TlLi₂BiCl₆ (R3̄) by DFT-r2SCAN => orientationally averaged effective hole mass (harmonic average) 0.885 m_0
CsBe2UCl8 (R-3) by DFT-HSE06 => theoretical energy gap 3.47 eV
NaMgBO₃ (C2/c), n-type conduction by HSE06+SOC => maximum power factor divided by relaxation time at room temperature 2.9 ×10¹⁰ W/(m K² s), maximum power factor divided by relaxation time at 600 K 8.2 ×10¹⁰ W/(m K² s), maximum power factor divided by relaxation time at 900 K 15 ×10¹⁰ W/(m K² s)
Cs₂ZrO₃ (Cmcm) by DFT-r2SCAN => ρ 5.15 g/cm³, signed distance to the hull of all other phases (positive above) -70 meV atom⁻¹, cohesive energy (E_coh) 5.26 eV per atom; vs observed: density = 5.2 g/cm³ (orthorhombic, theoretical (X-ray) density)
La2NiRhSn4 (Amm2) by DFT-r2SCAN => interband part of Im ε(ω) at a photon energy of 0.5 eV 45, interband part of Im ε(ω) at a photon energy of 0.75 eV 29, interband part of Im ε(ω) at a photon energy of 1 eV 19, interband part of Im ε(ω) at a photon energy of 1.25 eV 17, interband part of Im ε(ω) at a photon energy of 1.5 eV 18, interband part of Im ε(ω) at a photon energy of 2 eV 15
KPbCoCl₅ (C2/c) by r²SCAN+U+rVV10 => number of 3p electrons per potassium atom in filled states 6.0, centroid of the occupied K 3p PDOS (E_VBM = 0) -12.06 eV, number of 6s electrons per lead atom in filled states 2.0, centroid of the occupied Pb 6s PDOS (E_VBM = 0) -5.91 eV, number of 6p electrons per lead atom in filled states 1.2, number of 3d electrons per cobalt atom in filled states 7.2
ordered Ba₂AuAs₀.₅P₀.₅ (P2/m), n-type conduction by HSE06+SOC => thermopower S with 1e+18 carriers/cm³ at 900 K -533 uV/K, thermopower S with 1e+19 carriers/cm³ at 900 K -404 uV/K, thermopower S with 1e+20 carriers/cm³ at 900 K -217 uV/K, thermopower S with 1e+21 carriers/cm³ at 900 K -76 uV/K
Ba₂AgAu₂ (C2/m) by DFT-r2SCAN => electric field gradient Vzz at Ag 10.2 ×10²¹ V/m², (Vxx − Vyy)/Vzz at the Ag site 0.04
Hf₃Cr₂Mn₇ (R3̄m) by DFT-r2SCAN => minimum Cr–Mn interatomic distance 2.46 Å, Mn–Mn nearest-neighbor distance 2.50 Å, minimum Hf–Mn interatomic distance 2.92 Å, minimum Hf–Cr interatomic distance 2.98 Å
Ti₂Ni₉Zn (P4/mmm) by DFT-r2SCAN => interband part of Im ε(ω) at a photon energy of 0.5 eV 38, interband part of Im ε(ω) at a photon energy of 0.75 eV 30, interband part of Im ε(ω) at a photon energy of 1 eV 36, interband part of Im ε(ω) at a photon energy of 1.25 eV 57, interband part of Im ε(ω) at a photon energy of 1.5 eV 60, interband part of Im ε(ω) at a photon energy of 2 eV 40
film of cubic BaF₂(110) on tetragonal AgGaS₂(101) by r²SCAN+rVV10 => W_sep 0.612 J/m², closest atomic contact across the interface 1.84 Å, interface dipole barrier -2.29 eV
non-crystalline SiTiON (34.1 at.% Si, 2.2 at.% Ti, 45.9 at.% O and 17.8 at.% N) by DFT-r2SCAN (remark: a learned potential made the glass) => formation energy -2.320 eV per atom
PtInSi (F4̄3m) by DFT-PBEsol => C44 14.21 GPa, ħω_p (directional average) 6.693 eV, orientation-averaged ρλ product 11.24 10⁻¹⁶ Ω m², Poisson's ratio (Hill) 0.434, polycrystalline P-wave velocity 3.927 km s⁻¹, aggregate shear-wave velocity VS 1.337 km s⁻¹
Ba₂GeTe₂Se₂ (P2₁/m) by GW (G₀W₀@r²SCAN) => theoretical smallest direct gap 2.08 eV, quasiparticle renormalization factor Z at the VBM 0.77, quasiparticle renormalization factor Z at the CBM 0.79, theoretical Eg^SOC 1.96 eV, theoretical spin-orbit-corrected direct band-gap energy 1.96 eV
ordered Hf₀.₂Ti₀.₈S₂ (C2/m) by r²SCAN+rVV10 (remark: without LO-TO splitting) => ω_max(Γ) 375 cm⁻¹
Y₅Co₂O₁₂ (P1) by r²SCAN+U => effective electron mass at 8° to the [111] direction 19 m_0